We ran HSE on a N–O defect pair (N_C–O_i) in 4H-silicon carbide (P6_3mc, #186) and found that its metastable transition level above valence band (+1/0) is 2.71 eV, its metastable transition level below conduction band (+1/0) is 0.43 eV, its metastable transition level above valence band (0/-1) is 1.08 eV and its metastable transition level below conduction band (0/-1) is 2.06 eV.
We ran r2SCAN with spin–orbit coupling on mobile electrons in olivine-type ScLiSiO4 and found that its Seebeck coefficient at 900 K (doping 1e+18 per cm³) is -842 μV/K, its Seebeck coefficient at 900 K (doping 1e+19 per cm³) is -644 μV/K, its Seebeck coefficient at 900 K (doping 1e+20 per cm³) is -445 μV/K and its Seebeck coefficient at 900 K (doping 1e+21 per cm³) is -249 μV/K.
When antisite K on the Cd sublattice (K_Cd) in Cd2K3SbO6 (C2/m, #12) is calculated with DD-RSH-CAM (remark: further charges may be stable), the transition level above valence band (0/-1) is 1.67 eV and the transition level below conduction band (0/-1) is 3.24 eV.
We ran r²SCAN on the zirconium nickel gallium antimonide Zr2Ni2GaSb (I-42d, #122) and found that its nearest neighbours (Zr–Ni) is 2.55 Å, its nearest neighbours (Ni–Ga) is 2.60 Å and its nearest neighbours (Ni–Sb) is 2.60 Å.